InGaAsP (space group P-4m2), +1.5% uniaxial strain along [001], other dimensions held by GFN1-xTB (tight binding) (remark: without LO-TO splitting) => highest optical phonon frequency at Γ 342 cm^-1
Bi2O2Se (space group I4/mmm) by DFT (r2SCAN) => electron occupation of the 6s subshell per bismuth atom 1.8, occupied Bi 6s band center relative to the valence band maximum -9.47 eV, electron occupation of the 6p subshell per bismuth atom 1.5, occupied Bi 6p band center relative to the valence band maximum -4.22 eV, electron occupation of the 2p subshell per oxygen atom 4.9, occupied O 2p band center relative to the valence band maximum -3.88 eV
Pnma NiSi(011) on P-4m2 HgCdTe2(001) [zincblende (100)] by r2SCAN+rVV10 (remark: this method failed a lab check: work of separation) => W_sep 0.869 J/m2
Sc2Tl (space group P63/mmc) by DFT (r2SCAN) => ΔEf -0.37 eV per atom
Cu3Rh (space group Immm) by SevenNet-0 (machine-learned potential) => cell volume per atom 12.6 Å³/atom
BaLa7Mg5Nb3O24 (space group Cm) by DFT (r2SCAN) => electron DOS mass mde 5.5 m₀, electron effective density of states (Nc) at 300 K 3.3e+20 cm^-3, ΔE to next CB 0.04 eV, mh 2.2 m₀, mh* (DOS) 3.5 m₀, effective DOS Nv (T = 300 K) 1.6e+20 cm^-3
guanajuatite (Bi2Se3) by LAK => electron band mass 0.32 m₀ [measured: Bi2Se3 (R-3m): electron mass 0.155 m_e]
Zr5Sb3As (space group P63/mcm) by PBEsol + spin-orbit coupling => plasma frequency 3.0 eV, root mean square electron velocity on the Fermi surface 0.33 ×10⁶ m/s, logarithmic average phonon frequency ω_log 16 meV, root-mean-square phonon energy ħω_2 weighted by electron–phonon coupling 18 meV, λ⟨ω²⟩ 180 meV², median phonon energy weighted by α²F(ω)/ω 16 meV
Rh2Si on top of Ga2AsP(001) by DFT (r2SCAN) => interfacial energy 0.97 J/m2
amorphous niobium-oxygen (28.6 at.% Nb and 71.4 at.% O), Nb-site Si, mean over sites by hybrid DFT (HSE06) (remark: this method missed its lab check; a learned potential made the glass) => E_vert(0→-1) referenced to the valence band maximum 3.13 eV, Ec − E_vert(0→-1) 1.20 eV
Pt5HgP (space group P4/mmm) by DFT (r2SCAN) => unscreened Drude plasma frequency ħω_p 4.43 eV, minimum unscreened ħω_p over polarizations 4.02 eV, −ε′/ε″ (633 nm) 0.11, solar absorptance αs (opaque) 37 %, luminous transmittance of a 10 nm thick film 17 %, energy width ΔE of the hyperbolic window 0.00 eV
LaAu2Cd2 (space group I4/mmm) by DFT (PBEsol) => cell volume per atom 22.7 Å³/atom
Co2Fe3Sn3 (space group Pmmm) by DFT (r2SCAN) (remark: doubtful: it includes the strain energy of another functional's geometry) => ΔEf 0.27 eV per atom
DyTmGeI2 (space group R3m) by r2SCAN+rVV10 => layer strain upon isolation from the bulk 0.0 %, bulk interlayer spacing 10.47 Å, shortest distance between atoms in adjacent layers 4.20 Å
PdSn2 (space group Fm-3m) by DFT (r2SCAN) => a-axis length 6.478 Å, ρ_calc 8.401 g/cm3, avg. NN distance rNN 2.805 Å, minimum first-shell distance around Sn 2.805 Å, distance from Sn to its farthest first-shell neighbor 2.805 Å
AgAu4In (space group C2/m) by DFT (r2SCAN) => absorption cross section per unit volume of a small sphere in water from 400 to 700 nm 26 μm²/μm³, absorption cross section per unit volume of a small sphere in water from 700 to 1350 nm 1.7 μm²/μm³
CuMg2InS4 (space group I-42m) by DFT (r2SCAN) => mean net atomic charge of Cu from Bader analysis 0.53 e, mean net atomic charge of Mg from Bader analysis 1.67 e, mean net atomic charge of In from Bader analysis 1.33 e, mean net atomic charge of S from Bader analysis -1.30 e
TiGaSi (space group Cmcm), at 6 GPa by hybrid DFT (HSE06) => softest optical mode frequency at q = 0 (negative if unstable) 119.1 cm^-1
AlGaAs2(100) (P-4m2) [zincblende (110)] with a Se(10-10) (P3121) overlayer by r2SCAN+rVV10 with HSE06 band edges => ΔEv (film relative to the substrate) 0.16 eV, ΔEc (film relative to the substrate) -0.02 eV
MnTa3(PO4)6 (space group P1) by r2SCAN+U => C11 128 GPa, C12 29.2 GPa, C13 46.4 GPa, C22 127 GPa, C23 47.0 GPa, C33 73.3 GPa
ordered Sn0.5Ge0.5S0.25Te0.75 (space group Pm) by rev-vdW-DF2 => orientationally averaged effective hole mass (harmonic average) 0.274 m₀
CdGaSbSe (space group R3m), Sb-on-Se antisite defect, in the growth that favours it most by r2SCAN+rVV10 with HSE06 band edges => E_f(q = 0, EF = E_VBM) 0.86 eV, E_f(q = -1, EF = E_VBM) 0.89 eV
MgTaFe4 (space group F-43m) by DFT (r2SCAN) => unscreened Drude plasma frequency ħω_p 3.32 eV, lowest volume plasmon energy Ep 19.17 eV, solar absorptance αs (opaque) 40 %, luminous transmittance of a 10 nm thick film 19 %, absorptive part ε2 of the interband dielectric function averaged from 800 to 2500 nm 49
Nb2Zn3Al (space group R-3m) by DFT (r2SCAN) => optical reflectivity R at 450 nm 50 %, optical reflectivity R at 550 nm 50 %, optical reflectivity R at 633 nm 48 %, optical reflectivity R at 650 nm 48 %
Y4Ru2Ag (space group R-3m) by DFT (r2SCAN) => cell volume per atom 23.1 Å³/atom
SrLa2SnO6 (space group R-3) by DFT (PBEsol) => orientationally averaged effective hole mass (harmonic average) 1.187 m₀, shear modulus (VRH average) 47.72 GPa, Young's modulus (Voigt–Reuss–Hill average) 122.5 GPa, elastic stiffness c11 203.2 GPa, elastic stiffness c12 90.74 GPa
half-Heusler YPdBi (space group F-43m), Bi vacancy, in the growth that favours it most by r2SCAN with HSE06 band edges => E_f(q = +2, EF = E_VBM) 3.55 eV, E_f(q = +1, EF = E_VBM) 2.88 eV, E_f(q = 0, EF = E_VBM) 2.96 eV
Sr3PtSb2 (space group Pnma) by r2SCAN + spin-orbit coupling => VB spin splitting 0.00 meV, spin-splitting parameter α of the valence band 0.00 eV Å, spin splitting of the conduction band 0.00 meV, spin-splitting coefficient αCB 0.00 eV Å
BeAl2Te4 (space group Amm2) by r2SCAN+rVV10 => computed VBM–CBM gap 0.89 eV
Sc4ZrN5 (space group Immm) by r2SCAN with the coupling to phonons => Sommerfeld coefficient γ (r2SCAN, SOC-corrected where applicable) 4.16 mJ/(mol K²)
As2TeSe2 (space group R-3m) by r2SCAN+rVV10 => electron DOS mass mde 0.29 m₀, electron effective density of states (Nc) at 300 K 4e+18 cm^-3, ΔE to next CB 0.41 eV, mh 0.34 m₀, mh* (DOS) 1.3 m₀, effective DOS Nv (T = 300 K) 3.8e+19 cm^-3
VWO4 (space group I41md), (100) surface, ending in O over VWO2, from the bulk band edges by r2SCAN+U => surface ionisation energy 5.25 eV